Computed values

compound & symmetry & case & theory & calculated E$_{g}$^dir [eV] & measured \\
\hline
KZnCoH6 & P312 & on the lattice of RbZnCoH6 & PBEsol & 1.800 & - \\
In2Ga3P5 & Cm & - & HSE06 & 2.053 & Ga0.6In0.4P (alloy, F-43m): optical gap 1.85 eV (approximate, 3.5-4 nm film made by ion implantation on GaP(111), optical absorption) \\